Simulation summary

formula	symmetry	theory	result
tetragonal Cs3RbS2	P-4m2, tetragonal	PET-OMat-S (machine-learned potential)	volume of the unit cell 269.9 Å³; number of formula units Z 1
orthorhombic IrCoNiSi6	Imm2, orthorhombic	PBEsol	volume of the unit cell (Z = 2) 243.3 Å³; volume per atom 13.51 Å³
trigonal Ta3VNb2N6	P31m, trigonal	PBE	volume of the unit cell 135.7 Å³; number of atoms in the cell 12
tetragonal Mg2In3	P4/m, tetragonal	r²SCAN	volume of the unit cell (10 atoms) 233.9 Å³
cubic HTlO2	Pa-3, cubic	PBEsol	volume of the unit cell (Z = 4) 168.7 Å³
tetragonal calcium titanate	-	HSE06	volume of the unit cell (20 atoms) 222.2 Å³
Sc3IrAl3Si2	P-62m	r²SCAN	volume of the unit cell 153.2 Å³; number of formula units Z 1
tetragonal Hf5IrIn4	P4/mmm, tetragonal	PET-OMat-S (machine-learned potential)	volume of the unit cell 208.2 Å³; number of atoms in the cell 10; volume per atom 20.82 Å³
BaScSnWO5N	Cm	r²SCAN	volume of the unit cell 277.2 Å³; number of atoms in the cell 20; volume per atom 13.86 Å³
monoclinic PdTi6S12	C2/m, monoclinic	r²SCAN	volume of the unit cell (38 atoms) 719.3 Å³; volume per atom 18.93 Å³
Hf9C8	P-3m1	r²SCAN	volume of the unit cell (Z = 1) 224.6 Å³
triclinic MgHg2Cl6	P-1, triclinic	r2SCAN+rVV10	volume of the unit cell 223.7 Å³; number of atoms in the cell 9
InBP2	R3m	PET-OMat-S (machine-learned potential)	volume of the unit cell (hexagonal axes, 12 atoms) 219.3 Å³; volume per atom 18.28 Å³
CdZnS2	R3m	Stillinger-Weber (force field)	volume of the unit cell (hexagonal axes, 12 atoms) 265.9 Å³
Rb3KO2	P-4m2	LDA	volume of the unit cell 135.3 Å³; number of formula units Z 1
monoclinic Y2Sc3InN6	Pm, monoclinic	PBE	volume of the unit cell (12 atoms) 180.5 Å³
hexagonal Mn3Fe2Si3	P6_3/mcm, hexagonal	PBE	volume of the unit cell 184.8 Å³; number of atoms in the cell 16
monoclinic K2GeTe4	P2_1/c, monoclinic	HSE06	volume of the unit cell (Z = 4) 1107 Å³
tetragonal CaAgBiO4	I-4, tetragonal	MACE-MPA-0 (machine-learned potential)	volume of the unit cell (14 atoms) 303.2 Å³; volume per atom 21.66 Å³
tetragonal MgAg2GeS4	I-42m, tetragonal	PBEsol	volume of the unit cell (16 atoms) 350.0 Å³
rhombohedral Ga4PBi2Sb	R3m, rhombohedral	r²SCAN	volume of the unit cell (hexagonal axes) 675.4 Å³; number of formula units Z 3
trigonal CdHgSe2	P3m1, trigonal	optB88-vdW	volume of the unit cell 235.0 Å³; number of formula units Z 2
tetragonal K2WBr2Cl4	I4/mmm, tetragonal	PBE	volume of the unit cell (Z = 2) 531.0 Å³; volume per atom 29.50 Å³
cubic NaSrAlF6	F-43m, cubic	PBE	volume of the unit cell 513.7 Å³; number of atoms in the cell 36